zinc nitrate [R3, no. 146] by r²SCAN+rVV10 → energy above hull 67 meV/atom, cohesive energy 3.72 eV/atom, density 3.31 g/cm³
La$_2$PdPt$_3$Si$_4$ [P$\bar{4}$m2, no. 115] by r2SCAN → elastic constant (C11) 239 GPa, elastic constant (C12) 78.6 GPa, elastic constant (C13) 121 GPa, elastic constant (C33) 219 GPa, elastic constant (C44) 78.4 GPa, elastic constant (C66) 36.5 GPa
InAl2N3 [Cmc21], (010) surface by r2SCAN → surface energy 1.9 J/m2
Pt$_2$Sb$_3$Te [P$\bar{3}$m1, no. 164] by r²SCAN+rVV10 → bulk modulus 62 GPa
2H-silver ferrite(10$\bar{1}$0) surface, AgO$_2$-terminated, with 2 Fe beneath, from the bulk band edges by r²SCAN+U → surface electron affinity 4.2 eV
1L BiOI/Au (110) by r²SCAN+rVV10 with HSE06 band edges (remark: this method failed a lab check: a barrier's change between two contacts, against spectra) → electron barrier -0.365 eV, hole barrier 2.42 eV
SrLa$_3$Rh$_8$ [R3m, no. 160], Sr$_{\mathrm{La}}$[0] (next to 1 La, 12 Rh and 3 Sr), 36-atom cell by PBEsol → density of states within about 0.4 eV of the Fermi level 0.847 states/eV per atom
GaAlN$_2$ [I$\bar{4}$2d, no. 122], N$_{\mathrm{i}}$ by r²SCAN with HSE06 band edges (remark: further charges may be stable) → transition level below conduction band (+3/+2) 4.22 eV, transition level above valence band (+2/+1) 0.64 eV, transition level below conduction band (+2/+1) 3.59 eV, transition level above valence band (+1/0) 2.15 eV, transition level below conduction band (+1/0) 2.08 eV
Cd$_3$Sn$_2$Se$_2$Te$_3$ [C2/m, no. 12] by PBEsol → density 6.945 g/cm³, mean distance to the nearest neighbour 2.870 Å, lattice constant a 13.98 Å, lattice constant b 4.270 Å, lattice constant c 10.34 Å, β of the conventional cell 120.2 °
V$_2$MoO$_6$ [P$\bar{3}$1m, no. 162], +3.6% biaxial strain in the (0001) plane by PBEsol+DMFT → largest lasting moment of a d shell in the paramagnet 1.832 μB, largest instantaneous moment of a d shell 2.134 μB
calcium sulfite [P2$_1$/c, no. 14], at 300 K by r2SCAN → lattice thermal conductivity 3.4 W/(m K), isotopically pure lattice thermal conductivity 3.4 W/(m K), lattice thermal conductivity in 100 nm grains 2.8 W/(m K), lattice thermal diffusivity 1.5 mm²/s, isochoric heat capacity 2.27 MJ/(m³ K), heat capacity weighted anharmonic linewidth percent of frequency 2.1
YRh$_2$Bi$_2$ [Pmmn, no. 59], Bi$_{\mathrm{i}}$[0], 30-atom cell by HSEsol → density of states within about 0.4 eV of the Fermi level 0.407 states/eV per atom